First-principles data

Task: estimate the r²SCAN result for Nb₄HfBa₃O₁₅ (P4bm) (remark: has imaginary modes).
Answer: most imaginary phonon frequency -35 cm-1 and highest phonon frequency 895 cm-1